Calculated properties

| formula | space group | theory | remark | result |
|---|---|---|---|---|
| MoW | R-3m | RPBE | - | cell volume V (hexagonal axes) 99.89 Å³; number of formula units Z 3 |
| AgSbSn | I4mm | PET-MAD-S 1.6 (machine-learned potential) | - | cell volume V (Z = 2) 146.1 Å³ |
| Pd3Al | Pm-3m | PBEsol | - | unit-cell volume (4 atoms) 57.16 Å³ |
| Pb6S5Se | P-6m2 | PBEsol | - | cell volume V 382.3 Å³; number of atoms in the cell 12 |
| GeNiO5Pt | P21/c | r2SCAN+U | - | unit cell volume 322.6 Å³; number of formula units Z 4 |
| GaLi3O4Rb2 | Ibam | r2SCAN | - | conventional cell volume (Z = 4) 540.8 Å³ |
| Ag3Ir | Pm-3m | MACE-MPA-0 (machine-learned potential) | - | unit cell volume 67.78 Å³; number of atoms in the cell 4 |
| CGe4Si7 | Cm | r2SCAN | - | conventional cell volume 457.4 Å³; number of atoms in the cell 24 |
| Ti3NbP5 | P3m1 | r2SCAN+rVV10 | - | cell volume V 1124 Å³; number of formula units Z 8 |
| CuAlSe2 | P42/m | WC | - | cell volume 199.1 Å³; number of atoms in the cell 8 |
| F4K2O2Ru | C2/m | PBEsol | doubtful: two programs disagree under PBEsol | cell volume (Z = 2) 255.7 Å³; volume per atom 14.20 Å³ |
| BrGaTe | P3m1 | r2SCAN+rVV10 | - | unit cell volume (3 atoms) 96.45 Å³ |
| BrCl2Cs4H | P2/m | r2SCAN | - | unit cell volume 343.1 Å³; number of atoms in the cell 8 |
| Al4P3Sb | Cm | CHGNet 0.3.0 (machine-learned potential) | - | unit-cell volume 359.5 Å³; number of atoms in the cell 16; volume per atom 22.47 Å³ |
| Al2HfTi2Zn2 | C2/m | PBEsol | - | unit cell volume (Z = 4) 447.2 Å³ |
| ClCsO3U | P21/m | r2SCAN | - | volume of the unit cell (Z = 2) 277.8 Å³; volume per atom 23.15 Å³ |
| body-centered cubic lithium | - | optB88-vdW | - | conventional cell volume 40.13 Å³; number of atoms in the cell 2 |
| CoIrNbRu | Pmmm | LDA | - | volume of the conventional unit cell (4 atoms) 53.28 Å³ |
| B4C4LaY | P4/m | PBEsol | - | cell volume 106.9 Å³; number of formula units Z 1; volume per atom 10.69 Å³ |
| MnN2Na4S | P4/mmm | r2SCAN | - | volume of the conventional unit cell 120.5 Å³; number of atoms in the cell 8 |
| β-HNiZr | Cmcm | r2SCAN+rVV10 | - | unit cell volume (Z = 4) 135.8 Å³ |
| HfNiRhZn | I-4m2 | r2SCAN | - | unit cell volume (Z = 2) 115.3 Å³; volume per atom 14.41 Å³ |
| Al2AsGa2N3 | P3m1 | PBE+D4 | - | unit-cell volume 105.8 Å³; number of formula units Z 1 |
| Co3Nb | P63mc | BLYP | - | cell volume V (24 atoms) 309.1 Å³; volume per atom 12.88 Å³ |